Computed values

PuRb2I4Cl2 [C2/m] by r2SCAN+U => calculated band gap E_g 0.82 eV
melt-quenched amorphous SiO2, C incorporated on the Si site, mean across sites by HSE (remark: this method missed its lab check; a learned potential made the glass; HSE06 spreads holes too much in silica) => vertical (Franck–Condon) +1 → 0 transition level above the VBM 3.82 eV, vertical defect level below E_c, charge state +1 to 0 3.67 eV, vertical (Franck–Condon) -1 → 0 transition level above the VBM 3.35 eV, vertical defect level below E_c, charge state -1 to 0 4.14 eV, vertical (Franck–Condon) -2 → -1 transition level above the VBM 3.68 eV, vertical defect level below E_c, charge state -2 to -1 3.82 eV